Calculated properties

With r2SCAN, we obtain for BaLa2Cu6 [P6/mmm] a unit-cell volume of 195.5 Å³ and a number of atoms in the cell of 9.
With BEEF-vdW, we obtain for ZrHfAl4N4 [#10] a unit-cell volume of 116.8 Å³, a number of atoms in the cell of 10 and a volume per atom of 11.68 Å³.